Crystal & Space group & Case & Theory & d_max from Lu to its first coordination shell [angstrom] & (001) out-of-plane strain [%] \\
\hline
LuO3 & Cmcm & -2% (001) biaxial strain & r2SCAN & 2.226 & 1.786 \\